Simulation summary

With r2SCAN meta-GGA, we obtain for CuAuTe2 [Pmm2] a unit-cell volume (Z = 1) of 100.4 Å³.